Calculated properties

Li2CuScO4 [I-4m2] | HSE06 | highest Cu on-site moment magnitude within atom-centered spheres: 0.96 μB | highest O on-site moment magnitude within atom-centered spheres: 0.10 μB
LaCoAsO6 [C2] | HSE06 | highest Co on-site moment magnitude within atom-centered spheres: 0.92 μB
BaAg2SbSe4 [I222] | HSE06 | highest Se on-site moment magnitude within atom-centered spheres: 0.13 μB
MnSc2TeO8 [Cmmm] | HSE06 | highest Mn on-site moment magnitude within atom-centered spheres: 2.66 μB